Simulation summary

tetragonal Y2Cu3Ag (P4mm) was studied in r2SCAN, where its ε′(633 nm) equals 3.5 and its imaginary part of the dielectric function at 633 nm equals 17.
monoclinic Ca3PtAl3 (C2/m) was studied in r2SCAN, where its ε′(633 nm) equals -8.2 and its imaginary part of the dielectric function at 633 nm equals 13.
cubic Ta6InSb (Pm-3) was studied in r2SCAN, where its ε′(633 nm) equals 4.8 and its imaginary part of the dielectric function at 633 nm equals 28.
Within r2SCAN, monoclinic LaMg11Pd (C2/m) is found to have an ε′(633 nm) of -19 and an imaginary part of the dielectric function at 633 nm of 17.